Computed values

Within r²SCAN, with a whole hole, SrB2O3F2 in P31m (element: B, hole: whole) is found to have a position of the first maximum in the first derivative of the full-core-hole B K-edge XAS spectrum of 196.2 eV, an energy of the first absorption maximum at the boron K edge in the full-core-hole (FCH) approximation of 196.5 eV, a X-ray absorption cross section at the first maximum of the boron K edge in the full-core-hole approximation of 10.958 Mb and an energy of the strongest B K-edge peak (full core hole) of 196.5 eV.